We ran r2SCAN meta-GGA on GdAu$_{2}$O$_{4}$ (C2/c) and found that its total spin moment is 0.00 μB per formula unit.
When Cr$_{3}$Si$_{5}$B (Cmcm) is calculated with r2SCAN meta-GGA, the magnetic moment is 0.00 μB per formula unit.
We ran r2SCANh on CdZn$_{15}$Al$_{16}$O$_{16}$N$_{16}$ (Cm) and found that its net moment per formula unit is 0.00 μB.
When Rb2KLuF6 (P21/c, No. 14) is calculated with r2SCAN meta-GGA, the magnetic moment is 0.00 μB/formula unit.
We ran r2SCAN meta-GGA on YHf$_{3}$N$_{4}$ (P6$_{3}$/mmc) and found that its magnetic moment is 0.00 μB per formula unit.
We ran r2SCAN meta-GGA on CsRbRuO$_{4}$ (P2$_{1}$/m) and found that its magnetic moment per formula unit is 0.00 μB.
When MnGe (P6/mmm) is calculated with AM05, the net moment per formula unit is 1.92 μB.
When CdZn4O5 (Cmc21) is calculated with HSE06+D3, the total magnetic moment per formula unit is 0.00 μB.
When Zr4Tl2C3 (P-3m1) is calculated with r2SCAN meta-GGA, the total magnetic moment is 0.00 μB/formula unit.
When NaAlS$_{2}$ (I4/mcm) is calculated with r2SCANh, the net magnetic moment is 0.00 μB per formula unit.
When Mg$_{3}$HgO$_{2}$F$_{4}$ (C2/m) is calculated with HSE06 hybrid DFT, the magnetic moment per formula unit is 0.00 μB.
When CsBi$_{2}$VO$_{6}$ (P2$_{1}$/m) is calculated with r2SCAN+rVV10, the magnetic moment per formula unit is 0.00 μB.
We ran r2SCAN meta-GGA on NaAu$_{2}$Zn$_{9}$ (I4$_{1}$/amd) and found that its net moment per formula unit is 0.00 μB.
We ran r2SCAN meta-GGA on Zr$_{3}$N$_{2}$Se$_{2}$ (R-3m) and found that its net magnetic moment is 0.00 μB per formula unit.
When GdMg$_{2}$Ni$_{9}$ (R-3m) is calculated with r2SCAN meta-GGA, the net magnetic moment is 3.82 μB/formula unit.
We ran r2SCAN+rVV10 on SnSb$_{2}$I$_{2}$ (P-3m1) and found that its magnetic moment is 0.00 μB/formula unit.